Q: What does HSE give for cubic Cs2CuScCl6 (No. 225)?
A: The calculated least direct gap is 3.81 eV and the calculated band gap with spin-orbit coupling is 3.71 eV.

Task: estimate the r²SCAN result for tetragonal Sr2ScPd3As4 (No. 115).
Answer: permittivity at 633 nm (ε1) 5.3 and permittivity at 633 nm (ε2) 8.9

Task: estimate the r²SCAN result for monoclinic ThB2O5 (No. 14).
Answer: density 6.84 g/cm³, energy above competing phases 20 meV/atom and cohesive energy 7.23 eV/atom
Experimentally, ThB2O5 (monoclinic, C2/m) has a density of 5.53 g/cm³.

Task: estimate the r²SCAN result for orthorhombic In4S3 (No. 58).
Answer: bulk modulus 30 GPa